First-principles data

Task: estimate the r2SCAN result for the CoMnB(1 0 3) surface (#62).
Answer: specific surface energy 2.60 J/m²

Task: estimate the r2SCAN result for the In₃BiPb₂S₈(2 0 1) surface (#12).
Answer: specific surface energy 0.23 J/m²

Task: estimate the r²SCAN+rVV10 result for the Si₂₄TeSe₄₇(0 1 -1) surface (#1).
Answer: specific surface energy 0.13 J/m²

Task: estimate the r2SCAN result for the Sn₂Ru₄VLu(3 1 2) surface (#123).
Answer: specific surface energy 2.14 J/m²

Q: What does r2SCAN give for the Au₄HfLi(2 0 -1) surface (#12)?
A: The specific surface energy is 1.17 J/m².

Q: What does r2SCAN give for the (116) surface of Pd5Pt4Bi (I4/mmm)?
A: The specific surface energy is 1.43 J/m².

Task: estimate the HSE06 result for the ordered Sn₀.₅Ge₀.₂₅Si₀.₂₅O₂(1 0 0) surface (#44) (9.7-Å-thick slab).
Answer: specific surface energy 0.97 J/m²

Q: What does r2SCAN give for the (110) surface of AgZn2InSe4 (I-42m)?
A: The specific surface energy is 0.38 J/m².

Task: estimate the r²SCAN+rVV10 result for the Sn₄TiS₆(1 1 1) surface (#9).
Answer: specific surface energy 0.27 J/m²

Q: What does r²SCAN+rVV10 give for the (10-10) surface of La3Th9Sb13Te3 (R3)?
A: The specific surface energy is 1.05 J/m².

Task: estimate the r2SCAN result for the ordered LiIn₀.₅Al₀.₅(1 1 0) surface (#216).
Answer: specific surface energy 0.69 J/m²

Q: What does HISS give for the NiTiSc(0 0 1) surface (#62) (3.7-Å-thick slab) (remark: doubtful: it includes the strain energy of another functional's geometry)?
A: The specific surface energy is 1.79 J/m².

Task: estimate the r2SCAN result for the TlBe₂Pt₂(1 1 2) surface (#139).
Answer: specific surface energy 0.33 J/m²

Q: What does r²SCAN+rVV10 give for the Bi₂La₃Sr₃Se₄(01-14) surface (#164)?
A: The specific surface energy is 0.57 J/m².

Q: What does r2SCAN give for the Ti₄Ba₄Ge₅O₂₂(0 0 1) surface (#12)?
A: The specific surface energy is 1.07 J/m².

Q: What does HSE06 give for the GaZn₂Ag(1 1 0) surface (#123) (4.8-Å-thick slab) (remark: doubtful: it includes the strain energy of another functional's geometry)?
A: The specific surface energy is 0.44 J/m².

Q: What does r2SCAN give for the orthorhombic Mo₃Lu₂O₁₂(1 0 0) surface?
A: The specific surface energy is 0.40 J/m².

Task: estimate the r2SCAN result for the MoVCa₂N₄(10-10) surface (#194).
Answer: specific surface energy 1.38 J/m²

Q: What does r2SCAN give for the (021) surface of Nb3GaSi (Cmmm)?
A: The specific surface energy is 2.46 J/m².

Task: estimate the r²SCAN+rVV10 result for the (102) surface of LiCu2SbS4 (I-4) (remark: may be polar).
Answer: specific surface energy 0.56 J/m²

Task: estimate the r2SCAN result for the Al₂Zr₃N(1 1 1) surface (#213).
Answer: specific surface energy 1.87 J/m²

Task: estimate the r2SCAN result for the Au₆Y₂Li(1 1 0) surface (#139).
Answer: specific surface energy 0.82 J/m²

Q: What does r2SCAN give for the ReTiHf(0 3 1) surface (#74)?
A: The specific surface energy is 2.72 J/m².

Task: estimate the GAM result for the (110) surface of Nb5Cu (P4/mmm) (9.3 Å film) (remark: doubtful: it includes the strain energy of another functional's geometry).
Answer: specific surface energy 2.55 J/m²

Task: estimate the r2SCAN result for the (210) surface of ZrRhCu (Pnma).
Answer: specific surface energy 1.64 J/m²

Task: estimate the r2SCAN result for the (201) surface of Y5NiS4 (C2/m) (no spin).
Answer: specific surface energy 0.95 J/m²

Q: What does r2SCAN give for the SnCu₂Au₂(1 0 0) surface (#127) (13.8-Å-thick slab)?
A: The specific surface energy is 0.96 J/m².

Task: estimate the r²SCAN+rVV10 result for the (120) surface of NiIrSb2 (Pnnm) (no spin).
Answer: specific surface energy 1.46 J/m²

Task: estimate the r2SCAN result for the Mn₃Ba₂Sb₂O₂(1 0 3) surface (#139) (terminated by half a plane of MnO, with BaMn beneath).
Answer: specific surface energy 0.70 J/m²

Q: What does r²SCAN+U give for the Fe₂O₅Te(1 1 1) surface (#14)?
A: The specific surface energy is 0.71 J/m².

Task: estimate the r²SCAN+rVV10 result for the Y₄PTe₃(2 0 1) surface (#65) (Y-terminated, with Y₂PTe₃ beneath).
Answer: specific surface energy 0.67 J/m²

Task: estimate the r²SCAN+SOC result for the Sn₂Zn₂LaMg₂(11-20) surface (#166) (7.0-Å-thick slab) (remark: doubtful: it includes the strain energy of another functional's geometry).
Answer: specific surface energy 0.67 J/m²